r2SCAN shifted to the HSE06 gap run on RbTlMoO₄ (space group P2₁/m) finished: energy at which direct absorption first reaches 1 per micrometre = 4.42 eV, calculated optical absorption onset relative to E_g = 0.28 eV, energy at which direct absorption first reaches 10 per micrometre = 4.45 eV, direct absorption coefficient at 589 nm = 0.00 per μm, maximum theoretical PV efficiency for a 0.5-micrometer-thick absorber (direct absorption only) = 0.0 %
r2SCAN+rVV10 shifted to the HSE06 gap run on FrAuCl₄ (space group C2/c) finished: energy at which direct absorption first reaches 1 per micrometre = 3.16 eV, calculated optical absorption onset relative to E_g = 0.13 eV, energy at which direct absorption first reaches 10 per micrometre = 3.44 eV, direct absorption coefficient at 589 nm = 0.00 per μm, maximum theoretical PV efficiency for a 0.5-micrometer-thick absorber (direct absorption only) = 3.0 %